Computed values

| formula | symmetry | system | functional | remark | defect formation enthalpy with the Fermi energy at midgap [eV] |
|---|---|---|---|---|---|
| AgO4PZn | #4 | native Zn interstitial (Zn_{i}), in equilibrium with the phases into which the crystal would decompose | r2SCAN with HSE06 band edges | further charges may be stable | 2.49 |